DFT results

Mg3Hf2Ni2 (Cmmm) | PBEsol+DMFT at 600 K with a fixed double counting, paramagnetic | paramagnet's gap by DMFT 0.0 eV | mass enhancement by DMFT 1.05 | electronic heat capacity coefficient γ by DMFT, per formula unit 7.9 mJ/(mol K²) | largest instantaneous local moment along one axis by DMFT 1.03 μB | paramagnet's largest lasting local moment along one axis by DMFT 0.04 μB
Ga<sub>6</sub>MnRu (Cmmm, orthorhombic), double counting: fixed, kelvin: 600 | PBEsol+DMFT at 600 K with a fixed double counting, paramagnetic | paramagnet's gap by DMFT 0.0 eV | mass enhancement by DMFT 2.00 | electronic heat capacity coefficient γ by DMFT, per formula unit 30.4 mJ/(mol K²) | lasting local moment by DMFT 1.00 μB | instantaneous local moment by DMFT 2.13 μB
Fe3CoN (P4/mmm), double counting: fixed, bands: r2scan, kelvin: 600 | r2SCAN+DMFT at 600 K with a fixed double counting, paramagnetic | paramagnet's gap by DMFT 0.0 eV | paramagnet's largest lasting local moment along one axis by DMFT 2.67 μB | largest instantaneous local moment along one axis by DMFT 2.86 μB
AsMn<sub>3</sub> (Pm-3n, cubic), double counting: fixed, bands: pbesol, kelvin: 600 | PBEsol+DMFT at 600 K with a fixed double counting, paramagnetic | paramagnet's gap by DMFT 0.0 eV | lasting local moment by DMFT 3.13 μB | largest instantaneous local moment along one axis by DMFT 3.39 μB
Ni2Pd4Te (P4/mmm), double counting: fixed, bands: r2scan, kelvin: 600 | r2SCAN+DMFT at 600 K with a fixed double counting, paramagnetic | paramagnet's gap by DMFT 0.0 eV | paramagnet's largest lasting local moment along one axis by DMFT 0.70 μB | largest instantaneous local moment along one axis by DMFT 1.03 μB
Al<sub>8</sub>Fe<sub>4</sub>Sc (I4/mmm, tetragonal) | r2SCAN+DMFT at 600 K with a fixed double counting, paramagnetic | paramagnet's gap by DMFT 0.0 eV | instantaneous local moment by DMFT 1.834 μB | lasting local moment by DMFT 0.84 μB
BCTi<sub>2</sub> (Cmcm, orthorhombic) | r2SCAN+DMFT at 600 K with a fixed double counting, paramagnetic | paramagnet's gap by DMFT 0.0 eV | mass enhancement by DMFT 1.11 | electronic heat capacity coefficient γ by DMFT, per formula unit 3.5 mJ/(mol K²) | largest instantaneous local moment along one axis by DMFT 1.54 μB | paramagnet's largest lasting local moment along one axis by DMFT 0.07 μB
InNi<sub>4</sub>Pd<sub>11</sub> (I4/mmm, tetragonal), u: 7.0, double counting: fixed, kelvin: 600 | PBEsol+DMFT at 600 K with U = 7 eV and a fixed double counting, paramagnetic | paramagnet's gap by DMFT 0.0 eV | paramagnet's largest lasting local moment along one axis by DMFT 0.70 μB | largest instantaneous local moment along one axis by DMFT 1.07 μB
CrNb<sub>8</sub>S<sub>8</sub>Ta<sub>7</sub> (P4mm, tetragonal), j: 0.88, double counting: fixed, bands: pbesol, kelvin: 600 | PBEsol+DMFT at 600 K with J = 0.88 eV and a fixed double counting, paramagnetic | paramagnet's gap by DMFT 0.0 eV | mass enhancement by DMFT 1.16 | electronic heat capacity coefficient γ by DMFT, per formula unit 51.9 mJ/(mol K²) | paramagnet's largest lasting local moment along one axis by DMFT 0.74 μB | largest instantaneous local moment along one axis by DMFT 2.26 μB
Ba<sub>3</sub>Cr<sub>2</sub>O<sub>5</sub>Sc<sub>2</sub>Si<sub>2</sub> (I4/mmm, tetragonal), double counting: following, bands: r2scan, kelvin: 600 | r2SCAN+DMFT at 600 K, paramagnetic | paramagnet's gap by DMFT 0.0 eV | paramagnet's largest lasting local moment along one axis by DMFT 3.03 μB | largest instantaneous local moment along one axis by DMFT 3.43 μB
CuN<sub>2</sub>Ti<sub>4</sub> (Cmcm, orthorhombic) | PBEsol+DMFT at 600 K with a fixed double counting, paramagnetic | paramagnet's gap by DMFT 0.0 eV | mass enhancement by DMFT 1.16 | electronic heat capacity coefficient γ by DMFT, per formula unit 10.4 mJ/(mol K²) | largest instantaneous local moment along one axis by DMFT 1.59 μB | paramagnet's largest lasting local moment along one axis by DMFT 0.11 μB
CrIr<sub>2</sub>Ti (I4/mmm, tetragonal), double counting: fixed, bands: r2scan, kelvin: 600 | r2SCAN+DMFT at 600 K with a fixed double counting, paramagnetic | paramagnet's gap by DMFT 0.0 eV
FeMn (R-3m, rhombohedral), double counting: fixed, kelvin: 600 | r2SCAN+DMFT at 600 K with a fixed double counting, paramagnetic | paramagnet's gap by DMFT 0.0 eV | largest instantaneous local moment along one axis by DMFT 3.13 μB
Fe2Pd3CuAl6 (P4/mmm), double counting: fixed, bands: pbesol, kelvin: 600 | PBEsol+DMFT at 600 K with a fixed double counting, paramagnetic | paramagnet's gap by DMFT 0.0 eV | mass enhancement by DMFT 1.26 | electronic heat capacity coefficient γ by DMFT, per formula unit 13.4 mJ/(mol K²) | paramagnet's largest lasting local moment along one axis by DMFT 0.29 μB | largest instantaneous local moment along one axis by DMFT 1.65 μB
Nb<sub>3</sub>S<sub>6</sub>Ti (P6<sub>3</sub>22, hexagonal), j: 0.2, double counting: fixed, bands: pbesol, kelvin: 600 | PBEsol+DMFT at 600 K with J = 0.2 eV and a fixed double counting, paramagnetic | paramagnet's gap by DMFT 0.0 eV | paramagnet's largest lasting local moment along one axis by DMFT 0.87 μB | largest instantaneous local moment along one axis by DMFT 1.60 μB
TiCrAs (P-62m), double counting: fixed, kelvin: 600 | PBEsol+DMFT at 600 K with a fixed double counting, paramagnetic | paramagnet's gap by DMFT 0.0 eV | mass enhancement by DMFT 2.50 | electronic heat capacity coefficient γ by DMFT, per formula unit 16.4 mJ/(mol K²) | lasting local moment by DMFT 1.50 μB | instantaneous local moment by DMFT 2.51 μB